First-principles data

- rhombohedral C3 In2 Ti5 (R-3m, rhombohedral): r2SCAN Re(ε) at 633 nm 5.8, Im(ε) at 633 nm 21
- rhombohedral C5 Si2 Ti2 W1 (R3m, rhombohedral): HSE06 calculated VBM–CBM gap 0.00 eV